Computed values

crystal; symmetry; method; volume of the conventional unit cell (64 atoms) [Å³]
ordered PbCd3Se2Te1.5S0.5; Fmm2, #42; HSE06; 2131